According to HSE06, LaAg₅F₈ (lanthanum silver fluoride) (#119) has a unit cell volume (Z = 2) of 443.7 Å³.